{"compound": "thallium mercury telluride (Tl5Hg2Te5)", "space_group": "C2/m, monoclinic", "method": "r²SCAN+rVV10", "plasma frequency along a [eV]": 2.08, "plasma frequency along b [eV]": 2.11, "plasma frequency along c [eV]": 2.49, "highest plasma frequency of any direction [eV]": 2.50}